Within r²SCAN, sodalite-type Sr4Al6O12Te (remark: signs depend on the cell's orientation) is found to have an electro-optic coefficient r41 of 0.27 pm/V.